DFT (r2SCAN) gives Y3Pt7Ge2 (Cmmm) a mean Bader charge (Y) of 1.87 e, a mean Bader charge (Pt) of -0.91 e and a mean Bader charge (Ge) of 0.38 e.
DFT (r2SCAN) predicts that CoRuAlSi (Pmmm) has a mean Bader charge (Co) of -0.86 e, a mean Bader charge (Ru) of -1.78 e, a mean Bader charge (Al) of 2.21 e and a mean Bader charge (Si) of 0.43 e.
r2SCAN+rVV10 predicts that C23H16 (P2_1) has a mean Bader charge (C) of -0.04 e and a mean Bader charge (H) of 0.05 e.
r2SCAN+U predicts that Na4CuTeO6 (C2/c) has a mean Bader charge (Na) of 0.87 e, a mean Bader charge (Cu) of 1.12 e, a mean Bader charge (Te) of 3.32 e and a mean Bader charge (O) of -1.32 e.
r2SCAN+rVV10 gives MnTeSe4 (P2/m) a mean Bader charge (Mn) of 1.15 e, a mean Bader charge (Te) of 0.89 e and a mean Bader charge (Se) of -0.51 e.
r2SCAN+rVV10 predicts that Sr3PtBi3 (C2/m) has a mean Bader charge (Sr) of 1.36 e, a mean Bader charge (Pt) of -1.28 e and a mean Bader charge (Bi) of -0.93 e.
DFT (r2SCAN) gives TaCo4Pd (F-43m) a mean Bader charge (Ta) of 1.32 e, a mean Bader charge (Co) of -0.18 e and a mean Bader charge (Pd) of -0.62 e.
DFT (r2SCAN) predicts that Zn2As2O7 (C2/m) has a mean Bader charge (Zn) of 1.45 e, a mean Bader charge (As) of 2.90 e and a mean Bader charge (O) of -1.24 e.
DFT (r2SCAN) gives CeRh2P2 (P4/nmm) a mean Bader charge (Ce) of 1.59 e, a mean Bader charge (Rh) of -0.38 e and a mean Bader charge (P) of -0.42 e.
DFT (r2SCAN) predicts that Na4ScRh3O8 (R-3m) has a mean Bader charge (Na) of 0.87 e, a mean Bader charge (Sc) of 2.06 e, a mean Bader charge (Rh) of 1.28 e and a mean Bader charge (O) of -1.17 e.
DFT (r2SCAN) predicts that Au4GaSn5 (Immm) has a mean Bader charge (Au) of -0.93 e, a mean Bader charge (Ga) of 0.58 e and a mean Bader charge (Sn) of 0.63 e.
r2SCAN+rVV10 predicts that Rb5PdAs2 (P63/mmc) has a mean Bader charge (Rb) of 0.69 e, a mean Bader charge (Pd) of -0.68 e and a mean Bader charge (As) of -1.39 e.
r2SCAN+rVV10 gives MnFeSe4 (P2/m) a mean Bader charge (Mn) of 1.13 e, a mean Bader charge (Fe) of 0.88 e and a mean Bader charge (Se) of -0.50 e.
DFT (r2SCAN) predicts that RbCa(CO3)F (P-62m) has a mean Bader charge (Rb) of 0.89 e, a mean Bader charge (Ca) of 1.65 e, a mean Bader charge (C) of 2.34 e, a mean Bader charge (O) of -1.34 e and a mean Bader charge (F) of -0.85 e.
r2SCAN+rVV10 predicts that C10H10Cl2N2 (P-1) has a mean Bader charge (C) of 0.25 e, a mean Bader charge (H) of 0.05 e, a mean Bader charge (N) of -1.30 e and a mean Bader charge (Cl) of -0.24 e.
DFT (r2SCAN) predicts that Cu5AgAu2 (Pbam) has a mean Bader charge (Cu) of 0.21 e, a mean Bader charge (Ag) of 0.01 e and a mean Bader charge (Au) of -0.54 e.
DFT (r2SCAN) gives HfAuZn (P6_3/mmc) a mean Bader charge (Hf) of 1.76 e, a mean Bader charge (Au) of -1.70 e and a mean Bader charge (Zn) of -0.07 e.
DFT (r2SCAN) predicts that Sr2AuZn2 (C2/m) has a mean Bader charge (Sr) of 1.33 e, a mean Bader charge (Au) of -1.38 e and a mean Bader charge (Zn) of -0.64 e.
r2SCAN+rVV10 gives C7H6CuN4 (Cmcm) a mean Bader charge (Cu) of 1.08 e, a mean Bader charge (C) of 0.26 e, a mean Bader charge (N) of -0.81 e and a mean Bader charge (H) of 0.06 e.
DFT (r2SCAN) predicts that PdSe2 (Pa-3) has a mean Bader charge (Pd) of 0.22 e and a mean Bader charge (Se) of -0.11 e.
DFT (r2SCAN) gives Y3S2 (R-3m) a mean Bader charge (Y) of 1.13 e and a mean Bader charge (S) of -1.70 e.
DFT (r2SCAN) predicts that Cr6NiIr5 (Immm) has a mean Bader charge (Cr) of 0.90 e, a mean Bader charge (Ni) of -0.31 e and a mean Bader charge (Ir) of -1.02 e.
DFT (r2SCAN) predicts that Ti4Pt5Zn (P4/mmm) has a mean Bader charge (Ti) of 1.43 e, a mean Bader charge (Pt) of -1.26 e and a mean Bader charge (Zn) of 0.57 e.
DFT (r2SCAN) gives Cu2Au5In (I4/mmm) a mean Bader charge (Cu) of 0.33 e, a mean Bader charge (Au) of -0.29 e and a mean Bader charge (In) of 0.78 e.